First-principles data

B2 IrY in Pm-3m by r2SCAN -> mean linear thermal expansion (100 K) 6.1 ppm/K, mean linear thermal expansion (200 K) 7.5 ppm/K, mean linear thermal expansion (300 K) 7.8 ppm/K, mean linear thermal expansion (400 K) 7.9 ppm/K, mean linear thermal expansion (500 K) 8.0 ppm/K, mean linear thermal expansion (700 K) 7.9 ppm/K